## tetragonal La3Hg4Ge (I4/mcm, No. 140)
r2SCAN meta-GGA results
magnetic moment: 0.00 μB/formula unit

## triclinic Na2Sn2Sb (P-1, No. 2)
r2SCAN meta-GGA results
total spin moment: 0.00 μB/formula unit

## orthorhombic ZrNBr (Pmmn, No. 59)
r2SCAN+rVV10 results
net moment: 0.00 μB per formula unit

## triclinic Hf3Ge2O10 (P-1, No. 2)
DFT (PBE) results
magnetic moment: 0.00 μB/formula unit

## orthorhombic Tl5TaO5 (Cmc21, No. 36)
r2SCAN meta-GGA results
total magnetic moment: 0.00 μB/formula unit

## Ca2Mg2NiAs3 (P63/mmc)
r2SCAN meta-GGA results
net magnetic moment per formula unit: 0.5 μB

## Magnéli phase Ti4O7
revTPSS results
total spin moment: 0.84 μB/formula unit

## tetragonal Fe5Ga (P4/mmm, No. 123)
r2SCAN+SOC results
remark: another spin order may be lower
net magnetic moment: 13.00 μB/formula unit

## FeCoNiGa (F-43m)
r2SCAN meta-GGA results
magnetic moment: 5.4 μB per formula unit

## ZrTc2O6 (P-31m)
r2SCAN meta-GGA results
net moment: 0.00 μB per formula unit

## monoclinic Ni3ZrO5 (P21/c, No. 14)
r2SCAN+U results
magnetic moment: 0.00 μB per formula unit

## trigonal BeZrN2 (P3m1, No. 156)
r2SCAN meta-GGA results
magnetic moment: 0.00 μB per formula unit

## Sc3N (P-3m1)
r2SCAN meta-GGA results
total magnetic moment: 0.00 μB per formula unit

## rhombohedral CaBi2TeSe3 (R3m, No. 160)
r2SCAN meta-GGA results
total spin moment: 0.00 μB/formula unit

## orthorhombic Ca5Si4B30 (Cmmm, No. 65)
r2SCAN meta-GGA results
magnetic moment: 0.00 μB per formula unit

## tetragonal Ti3Zn2Ge (P4/mmm, No. 123)
DFT-LDA results
total magnetic moment: 0.00 μB per formula unit

## BaZnW2Te6 (P2)
r2SCAN meta-GGA results
total spin moment per formula unit: 0.00 μB

## orthorhombic Re3PN (Cmcm, No. 63)
r2SCAN meta-GGA results
magnetic moment: 0.00 μB/formula unit

## MnSnSe4 (P2/m)
rVV10 results
remark: other calculations of this phase find no net moment
net magnetic moment: 2.77 μB per formula unit

## orthorhombic Gd4Mo4O11 (Pbam, No. 55)
r2SCAN+U results
total spin moment: 0.00 μB per formula unit

## cubic Rb4TlZn3F12 (Im-3m, No. 229)
r2SCAN meta-GGA results
total spin moment: 0.00 μB/formula unit

## orthorhombic NaAcRe2O6 (Cmcm, No. 63)
r2SCAN meta-GGA results
total spin moment: 0.00 μB per formula unit

## monoclinic SrFeTeO6 (C2, No. 5)
r2SCAN meta-GGA results
net moment: 0.00 μB/formula unit

## Ba6Ru2N6O (R-3)
EV93 results
remark: other calculations of this phase find no net moment
net moment per formula unit: 2.00 μB